DFT results

Task: estimate the r2SCAN result for triclinic CuSnF6 (P-1, triclinic).
Answer: elastic tensor component C11 59.2 GPa, elastic tensor component C12 -3.4 GPa, elastic tensor component C13 29.1 GPa, elastic tensor component C22 43.0 GPa, elastic tensor component C23 25.2 GPa and elastic tensor component C33 87.4 GPa

Q: What does r2SCAN give for anti-K2NiF4-type Ca4As2O?
A: The elastic tensor component C11 is 138 GPa, the elastic tensor component C12 is 22.4 GPa, the elastic tensor component C13 is 30.4 GPa, the elastic tensor component C33 is 119 GPa, the elastic tensor component C44 is 41.8 GPa and the elastic tensor component C66 is 43.3 GPa.

Task: estimate the r2SCAN result for tetragonal CaRhGeSi2 (I4mm, tetragonal).
Answer: elastic tensor component C11 118 GPa, elastic tensor component C12 96.8 GPa, elastic tensor component C13 84.7 GPa, elastic tensor component C33 178 GPa, elastic tensor component C44 42.0 GPa and elastic tensor component C66 41.7 GPa

Task: estimate the r2SCAN+U result for AlW2MoO8 (P2/c).
Answer: elastic tensor component C44 97.2 GPa, elastic tensor component C55 120 GPa, elastic tensor component C66 97.9 GPa, elastic tensor component C15 -8.1 GPa, elastic tensor component C25 -5.4 GPa and elastic tensor component C35 -22.2 GPa

Task: estimate the r2SCAN+rVV10 result for orthorhombic La2InGaSe5 (Cmc21, orthorhombic).
Answer: elastic tensor component C11 103 GPa, elastic tensor component C12 20.7 GPa, elastic tensor component C13 33.4 GPa, elastic tensor component C22 21.3 GPa, elastic tensor component C23 24.6 GPa and elastic tensor component C33 67.6 GPa

Q: What does r2SCAN+rVV10 give for triclinic K2PS5 (P-1, triclinic)?
A: The elastic tensor component C24 is -3.3 GPa, the elastic tensor component C25 is -3.0 GPa, the elastic tensor component C26 is -1.9 GPa, the elastic tensor component C34 is 2.6 GPa, the elastic tensor component C35 is -0.9 GPa and the elastic tensor component C36 is -1.3 GPa.

Q: What does r2SCAN give for rhombohedral HfTi2MnCo8 (R3m, rhombohedral)?
A: The elastic tensor component C11 is 300 GPa, the elastic tensor component C12 is 132 GPa, the elastic tensor component C13 is 108 GPa, the elastic tensor component C33 is 308 GPa, the elastic tensor component C44 is 58.2 GPa and the elastic tensor component C14 is -30.1 GPa.

Task: estimate the r2SCAN result for monoclinic SrAu4 (C2/m, monoclinic).
Answer: elastic tensor component C11 97.5 GPa, elastic tensor component C12 55.3 GPa, elastic tensor component C13 61.4 GPa, elastic tensor component C22 128 GPa, elastic tensor component C23 80.9 GPa and elastic tensor component C33 132 GPa